Calculated properties

Formula, Space group, Method, Net moment [μB per formula unit]
TiO(NO3)2, Cmc2_1, r²SCAN+rVV10, 0.00